First-principles data

Li_Zn in wurtsalt ZnZrN2 [P3m1] was studied in r2SCAN with HSE06 band edges, where its transition level above valence band (0/-1) equals 0.01 eV and its transition level below conduction band (0/-1) equals 3.20 eV.

In_i in AgIn5Se8 [P-42m] was studied in HSE (remark: further charges may be stable), where its transition level above valence band (+3/+2) equals 1.04 eV, its transition level below conduction band (+3/+2) equals 0.14 eV, its transition level above valence band (+2/+1) equals 1.12 eV, its transition level below conduction band (+2/+1) equals 0.06 eV, its transition level above valence band (+1/0) equals 1.17 eV and its transition level below conduction band (+1/0) equals 0.02 eV.

N_Se in AgIn2PSe2 [I-4m2] was studied in r2SCAN+rVV10 with HSE06 band edges (remark: further charges may be stable), where its transition level above valence band (0/-1) equals 0.50 eV and its transition level below conduction band (0/-1) equals 0.36 eV.

V_F in YAgMgF6 [P42nm] (site 4c at 0.17 0.17 0.51) was studied in DD-RSH-CAM (remark: further charges may be stable), where its transition level above valence band (+1/-1) equals 6.08 eV and its transition level below conduction band (+1/-1) equals 2.70 eV.

Ni on V's site in Sr2V2O7 [C2/m] was studied in r2SCAN with HSE06 band edges, where its transition level above valence band (+2/+1) equals 0.89 eV, its transition level below conduction band (+2/+1) equals 4.01 eV, its transition level above valence band (+1/0) equals 0.98 eV, its transition level below conduction band (+1/0) equals 3.92 eV, its transition level above valence band (0/-1) equals 2.23 eV and its transition level below conduction band (0/-1) equals 2.67 eV.

Within DD-RSH-CAM, Sb_Te in SrLaSbTe [R3m] is found to have a transition level above valence band (0/-1) of 0.03 eV and a transition level below conduction band (0/-1) of 0.90 eV.

H_i in open-framework silicon (Si24) [Cmcm] was studied in r2SCAN with HSE06 band edges, where its transition level above valence band (+1/-1) equals 0.63 eV and its transition level below conduction band (+1/-1) equals 0.41 eV.

V_Cu in AgCuHgSiSe4 [I-4] was studied in HSE, where its transition level above valence band (0/-1) equals 0.04 eV and its transition level below conduction band (0/-1) equals 0.81 eV.

V_O in tetragonal double perovskite Sr2GaSbO6 (site 4e at 0 0 0.25) was studied in DD-RSH-CAM (remark: further charges may be stable), where its transition level above valence band (+2/0) equals 3.42 eV and its transition level below conduction band (+2/0) equals 1.20 eV.

Within r²SCAN, the (Hf_Y–O_i) defect complex in cubic yttrium oxide is found to have a transition level above valence band (+2/+1) of -0.23 eV, a transition level above valence band (+1/-1) of 1.01 eV and a transition level above valence band (-1/-2) of 4.79 eV.

Within r2SCAN with HSE06 band edges, Si on Sb's site in wurtzite-derived Mg2SbN3 [Cmc21] is found to have a transition level above valence band (0/-1) of 1.27 eV and a transition level below conduction band (0/-1) of 1.43 eV.

Within HSE, Al_Mg in Li2Mg2(SO4)3 [Pbcn] is found to have a transition level above valence band (+1/-1) of 5.14 eV and a transition level below conduction band (+1/-1) of 2.63 eV.

Cd_Al in aluminum nitride was studied in PBE0, where its transition level above valence band (+1/0) equals 0.72 eV and its transition level above valence band (0/-1) equals 1.36 eV.

Within DD-RSH-CAM, V_O in SbO2F [Cc] (site 4a at 0.07 0.08 0.75) (remark: further charges may be stable) is found to have a transition level above valence band (+2/0) of 3.26 eV, a transition level below conduction band (+2/0) of 1.68 eV and a transition level above valence band (0/-1) of 4.77 eV.

Within HSE, F_i in anatase titanium dioxide [I41/amd] is found to have a transition level above valence band (+3/+2) of 0.32 eV, a transition level below conduction band (+3/+2) of 3.35 eV, a transition level above valence band (+2/+1) of 0.94 eV, a transition level below conduction band (+2/+1) of 2.73 eV, a transition level above valence band (+1/-1) of 2.43 eV and a transition level below conduction band (+1/-1) of 1.24 eV.

V_Se in MgHgSe2 [P3m1] (site 1a at 0 0 0.63) was studied in r2SCAN+rVV10 with HSE06 band edges, where its transition level above valence band (+2/0) equals 0.60 eV and its transition level below conduction band (+2/0) equals 0.54 eV.

Within HSE, a vanadium self-interstitial in LaV3O9 [P21/m] is found to have a transition level above valence band (+1/0) of 2.97 eV and a transition level below conduction band (+1/0) of 1.23 eV.

Within HSE, V_Se in CuAl3P2Se2 [P-4m2] is found to have a transition level above valence band (+2/0) of 0.31 eV, a transition level below conduction band (+2/0) of 1.60 eV, a transition level above valence band (0/-1) of 1.07 eV, a transition level below conduction band (0/-1) of 0.83 eV, a transition level above valence band (-1/-2) of 1.75 eV and a transition level below conduction band (-1/-2) of 0.16 eV.

Li on Mg's site in MgZnSe2 [Pmn21] was studied in r2SCAN+rVV10 with HSE06 band edges (remark: further charges may be stable), where its transition level above valence band (0/-1) equals 0.57 eV and its transition level below conduction band (0/-1) equals 2.44 eV.

Within HSE, substitutional Er on the Pd site in orthorhombic Pd3Se8Ta2 [Pbam, no. 55] (site 4g at 0.14 0.28 0) (remark: 4f levels left out) is found to have a transition level above valence band (+1/0) of 0.82 eV and a transition level below conduction band (+1/0) of 0.42 eV.

Br_Se in cristobalite-like germanium diselenide [I-42d] was studied in r2SCAN+rVV10 with HSE06 band edges (remark: further charges may be stable), where its transition level above valence band (+1/-1) equals 1.33 eV and its transition level below conduction band (+1/-1) equals 1.04 eV.

The (Na_Ca–Y_Ca) defect complex in fluorite calcium fluoride was studied in PBE0 (remark: the host may rearrange around Na_Ca–Y_Ca(-2)), where its transition level above valence band (0/-2) equals 9.64 eV.

N on Ge's site in 4H-Ge [P63/mmc] (site 4f at 1/3 2/3 0.16) was studied in r2SCAN with HSE06 band edges, where its transition level above valence band (+1/-1) equals 0.14 eV and its transition level below conduction band (+1/-1) equals 0.43 eV.

Within HSE, a Ho-for-Na substitution in O3-NaRhO2 (remark: further charges may be stable; 4f levels left out) is found to have a transition level above valence band (+2/+1) of 1.99 eV and a transition level below conduction band (+2/+1) of 1.23 eV.